Simulation summary

Crystal, Space group, Functional, N(E_F) including spin-orbit coupling [per eV per atom]
Nb7Au, P4/mmm, r2SCAN, 0.84